Sc5Mg4Rh (P4/mmm, No. 123) | DFT-r2SCAN | R at λ = 450 nm 48 % | R at λ = 550 nm 50 % | R at λ = 633 nm 53 % | R at λ = 650 nm 53 %
TaNb14Ga (P4/mmm) | DFT-r2SCAN | R at λ = 450 nm 53 % | R at λ = 550 nm 58 % | R at λ = 633 nm 67 % | R at λ = 650 nm 67 %
ScFe2B2C (I4/mmm, No. 139) | DFT-r2SCAN | R at λ = 450 nm 49 % | R at λ = 550 nm 57 % | R at λ = 633 nm 57 % | R at λ = 650 nm 57 %
Hf3ZrN (Pm-3m, No. 221) | DFT-r2SCAN | R at λ = 450 nm 47 % | R at λ = 550 nm 49 % | R at λ = 633 nm 55 % | R at λ = 650 nm 55 %
Y2Pd3Au3 (R32, No. 155) | DFT-r2SCAN | R at λ = 450 nm 46 % | R at λ = 550 nm 51 % | R at λ = 633 nm 51 % | R at λ = 650 nm 51 %
LaCu4Ga8 (I4/mmm, No. 139) | DFT-r2SCAN | R at λ = 450 nm 68 % | R at λ = 550 nm 73 % | R at λ = 633 nm 72 % | R at λ = 650 nm 72 %
YNb2Ga2 (I4/mmm, No. 139) | DFT-r2SCAN | R at λ = 450 nm 53 % | R at λ = 550 nm 50 % | R at λ = 633 nm 42 % | R at λ = 650 nm 41 %
CaIr (P63/mmc, No. 194) | DFT-r2SCAN | R at λ = 450 nm 44 % | R at λ = 550 nm 42 % | R at λ = 633 nm 37 % | R at λ = 650 nm 36 %
ScNiP (Pnma, No. 62) | DFT-r2SCAN | R at λ = 450 nm 47 % | R at λ = 550 nm 49 % | R at λ = 633 nm 52 % | R at λ = 650 nm 52 %
Ba2ZnGa4Ge3 (P-4m2) | DFT-r2SCAN | R at λ = 450 nm 58 % | R at λ = 550 nm 58 % | R at λ = 633 nm 60 % | R at λ = 650 nm 61 %
Ta3Nb2B6 (Cmmm) | DFT-r2SCAN | R at λ = 450 nm 47 % | R at λ = 550 nm 52 % | R at λ = 633 nm 55 % | R at λ = 650 nm 56 %
ZrNiZn4 (Pmma, No. 51) | DFT-r2SCAN | R at λ = 450 nm 53 % | R at λ = 550 nm 51 % | R at λ = 633 nm 53 % | R at λ = 650 nm 54 %
Y2Rh3IrGa4 (P-4m2, No. 115) | DFT-r2SCAN | R at λ = 450 nm 56 % | R at λ = 550 nm 53 % | R at λ = 633 nm 54 % | R at λ = 650 nm 56 %
Hf2GaN (P63/mmc) | DFT-r2SCAN | R at λ = 450 nm 56 % | R at λ = 550 nm 52 % | R at λ = 633 nm 50 % | R at λ = 650 nm 51 %
Y2Ru3Al (R-3m) | DFT-r2SCAN | R at λ = 450 nm 56 % | R at λ = 550 nm 59 % | R at λ = 633 nm 60 % | R at λ = 650 nm 61 %
MgTiZn6 (P4/mmm, No. 123) | DFT-r2SCAN | R at λ = 450 nm 61 % | R at λ = 550 nm 60 % | R at λ = 633 nm 56 % | R at λ = 650 nm 56 %
La2Zn2Al (C2/m, No. 12) | DFT-r2SCAN | R at λ = 450 nm 59 % | R at λ = 550 nm 61 % | R at λ = 633 nm 59 % | R at λ = 650 nm 59 %
Ca3Mg2Pt3In (Amm2) | DFT-r2SCAN | R at λ = 450 nm 45 % | R at λ = 550 nm 65 % | R at λ = 633 nm 63 % | R at λ = 650 nm 62 %
Pt7In3 (C2/m, No. 12) | DFT-r2SCAN | R at λ = 450 nm 58 % | R at λ = 550 nm 61 % | R at λ = 633 nm 62 % | R at λ = 650 nm 62 %
ErNi10Si2 (P4/nmm, No. 129) | DFT-r2SCAN | R at λ = 450 nm 59 % | R at λ = 550 nm 61 % | R at λ = 633 nm 61 % | R at λ = 650 nm 61 %
ZrRuIrIn (F-43m, No. 216) | DFT-r2SCAN | R at λ = 450 nm 46 % | R at λ = 550 nm 44 % | R at λ = 633 nm 55 % | R at λ = 650 nm 56 %
La2Pd6Cu (C2/m, No. 12) | DFT-r2SCAN | R at λ = 450 nm 48 % | R at λ = 550 nm 50 % | R at λ = 633 nm 51 % | R at λ = 650 nm 51 %
CaAgZn11 (C2/m) | DFT-r2SCAN | R at λ = 450 nm 73 % | R at λ = 550 nm 72 % | R at λ = 633 nm 72 % | R at λ = 650 nm 73 %
Y3Pt3InSn2 (Amm2, No. 38) | DFT-r2SCAN | R at λ = 450 nm 47 % | R at λ = 550 nm 47 % | R at λ = 633 nm 51 % | R at λ = 650 nm 51 %
RuIrTe4 (P2/m, No. 10) | DFT-r2SCAN | R at λ = 450 nm 48 % | R at λ = 550 nm 47 % | R at λ = 633 nm 46 % | R at λ = 650 nm 45 %
ordered Ta0.4Nb0.6 (C2/m, No. 12) | DFT-r2SCAN | R at λ = 450 nm 51 % | R at λ = 550 nm 47 % | R at λ = 633 nm 51 % | R at λ = 650 nm 53 %
RuIrCuSi (F-43m, No. 216) | DFT-r2SCAN | R at λ = 450 nm 50 % | R at λ = 550 nm 44 % | R at λ = 633 nm 45 % | R at λ = 650 nm 46 %
HfV2H4 (I41/a) | DFT-r2SCAN | R at λ = 450 nm 54 % | R at λ = 550 nm 61 % | R at λ = 633 nm 57 % | R at λ = 650 nm 58 %
Mg3Ga11 (Immm, No. 71) | DFT-r2SCAN | R at λ = 450 nm 82 % | R at λ = 550 nm 82 % | R at λ = 633 nm 81 % | R at λ = 650 nm 81 %
SrIn2 (P63/mmc) | DFT-r2SCAN | R at λ = 450 nm 64 % | R at λ = 550 nm 68 % | R at λ = 633 nm 71 % | R at λ = 650 nm 71 %
La3Ir2In4 (P-6, No. 174) | DFT-r2SCAN | R at λ = 450 nm 52 % | R at λ = 550 nm 55 % | R at λ = 633 nm 54 % | R at λ = 650 nm 54 %
CuPtO2 (Pmmm, No. 47) | r2SCAN+U | R at λ = 450 nm 27 % | R at λ = 550 nm 38 % | R at λ = 633 nm 41 % | R at λ = 650 nm 43 %